{"formula": "MgCd3Te4", "sg": "I-42m", "xc": "r²SCAN+rVV10", "average Bader volume per Mg atom [Å³]": 7.6, "average Bader volume per Cd atom [Å³]": 24.5, "average Bader volume per Te atom [Å³]": 48.3}
{"formula": "W2Cu", "sg": "P-3m1", "xc": "HSE", "lowest zone-center optical phonon frequency (negative if imaginary) [1/cm]": 74.36}
{"formula": "Rb3Sb2OCl10", "sg": "I4/mmm", "xc": "r²SCAN+rVV10", "product of resistivity and electron mean free path along the least favourable axis [×10⁻¹⁶ Ω m²]": 86.6}
{"formula": "cubic Cs2TlF6", "sg": "No. 225", "xc": "r²SCAN", "site-averaged F spin moment (incl. induced contributions) [μB]": 0.14}
{"formula": "ordered GaTe0.5Se0.5", "case": "freestanding sheet", "xc": "r²SCAN+D3(BJ)", "EA [eV]": 3.8}
{"formula": "orthorhombic CoSbS3", "sg": "No. 62", "case": "calculated at 600 K", "xc": "r²SCAN", "frequency below which phonons contribute 50% of κ_L [1/cm]": 93, "frequency below which phonons contribute 90% of κ_L [1/cm]": 190}
{"formula": "tetragonal Ta2CrIr", "sg": "No. 123", "xc": "GGA-PBEsol", "C13 [GPa]": 234.8, "C33 [GPa]": 381.6, "C44 [GPa]": 86.08, "VRH Poisson's ratio": 0.384, "longitudinal sound speed in the polycrystalline material [km/s]": 4.600, "polycrystalline transverse sound velocity [km/s]": 1.998}
{"formula": "rhombohedral Ba2BiNbO6", "sg": "No. 148", "case": "ε_biax = -1% in the (0001) plane", "xc": "r²SCAN", "lowest zone-center optical phonon frequency (negative if imaginary) [1/cm]": -41.84, "average high-frequency dielectric constant": 5.452, "orientationally averaged refractive index in the long-wavelength limit": 2.335, "double refraction (n_e − n_o)": -0.011}
{"formula": "tetragonal Co5Al4Sn", "sg": "No. 123", "xc": "r²SCAN", "lowest zone-center optical phonon frequency (negative if imaginary) [1/cm]": 77.99}
{"formula": "tetragonal ordered Hg0.5Zn0.5Se", "sg": "No. 122", "xc": "r²SCAN+rVV10 and r²SCAN", "highest thickness-shear piezoelectric coupling K² [%]": 1.9, "largest effective e_31 of a substrate-clamped film [C m⁻²]": 0.30, "highest figure of merit for piezoelectric energy harvesting [GPa]": 0.61}
{"formula": "FrNO2", "sg": "P3121", "xc": "r²SCAN", "⟨q_Bader⟩(Fr) [e]": 0.91, "⟨q_Bader⟩(N) [e]": 0.45, "⟨q_Bader⟩(O) [e]": -0.68}
{"formula": "monoclinic Co2Cu5 (001) surface", "sg": "No. 12", "case": "film thickness 7.6 Å", "xc": "vdW-DF-cx", "magnetic moment per atom [μ_B/atom]": 0.5}